DFT results

We ran r2SCAN+rVV10 on the (001) face of Rb2ZnI4 (P2_1/m, monoclinic) (outermost layer Rb, subsurface I) and found that its tensile surface stress averaged over directions is -0.2 N/m.
When ScInAl2N4 (P2/m) is calculated with PET-OMAD-S (machine-learned potential), the energy of formation is -1.07 eV/atom.